DFT results

When SrCa₃N₂I₂ (P3m1) is calculated with r²SCAN, the energy above hull is 10 meV/atom, the cohesive energy is 3.87 eV/atom, the density is 4.28 g/cm³ and the formation energy with spin-orbit coupling is -1.343 eV/atom.
We ran r²SCAN on RbBaScSi₃O₉ (P2₁/c) and found that its energy above hull is 0.0 meV/atom, its cohesive energy is 6.28 eV/atom and its density is 3.89 g/cm³.
When Sm₂B₄O₉ (P-1) is calculated with r²SCAN (remark: 4f levels left out), the energy above hull is 4 meV/atom and the density is 5.63 g/cm³.
We ran r2SCAN+rVV10 on Na2YInBr6 (R3) and found that its energy above hull is 32 meV/atom, its cohesive energy is 3.51 eV/atom and its density is 3.77 g/cm³.
When CaLa2ZrO6 (R-3) is calculated with r²SCAN, the energy above hull is 39 meV/atom, the cohesive energy is 6.88 eV/atom and the density is 5.64 g/cm³.
When Cs₃Na₂SnP₃ (Cmce) is calculated with r2SCAN+rVV10, the energy above hull is 0.0 meV/atom, the cohesive energy is 2.65 eV/atom, the density is 3.91 g/cm³ and the formation energy with spin-orbit coupling is -0.573 eV/atom.
When CaS2O6 (R3) is calculated with r2SCAN+rVV10, the energy above hull is 121 meV/atom, the cohesive energy is 4.71 eV/atom and the density is 2.23 g/cm³.
When TlCaZrF₇ (Cmcm) is calculated with r²SCAN, the energy above hull is 2 meV/atom, the cohesive energy is 5.32 eV/atom, the density is 4.76 g/cm³ and the formation energy with spin-orbit coupling is -3.700 eV/atom.
We ran r2SCAN+rVV10 on C₃H₅NS₂ (P-1) and found that its energy above hull is 147 meV/atom, its cohesive energy is 4.24 eV/atom and its density is 1.66 g/cm³.
When Ac₃Al₂MoO₉ (P-3m1) is calculated with r2SCAN+U, the energy above hull is 26 meV/atom, the density is 8.80 g/cm³ and the formation energy with spin-orbit coupling is -3.407 eV/atom.
When Ca₂EuBi₂ (P-3m1) is calculated with r2SCAN+rVV10, the energy above hull is 32 meV/atom, the cohesive energy is 3.43 eV/atom, the density is 5.91 g/cm³ and the formation energy with spin-orbit coupling is -1.025 eV/atom.
We ran r2SCAN+U on Cu₅Mn₂O₂(PO₄)₄ (C2) and found that its energy above hull is 2 meV/atom and its density is 4.27 g/cm³.
We ran r²SCAN on EuMnOS (P6₃mc) and found that its energy above hull is 0.0 meV/atom, its cohesive energy is 4.99 eV/atom and its density is 5.62 g/cm³.
We ran r2SCAN+rVV10 on Rb₂MnS₃ (Cmce) and found that its energy above hull is 78 meV/atom, its cohesive energy is 3.49 eV/atom and its density is 3.04 g/cm³.
We ran r2SCAN+rVV10 on Rb₂Pm₂NpS₆ (C2/m) (remark: 4f levels left out) and found that its energy above hull is 15 meV/atom, its density is 4.40 g/cm³ and its net moment without 4f moments is 0.00 μB per formula unit.
We ran r2SCAN+U on monoclinic UMo₅O₁₆ and found that its energy above hull is 0.0 meV/atom and its density is 5.51 g/cm³.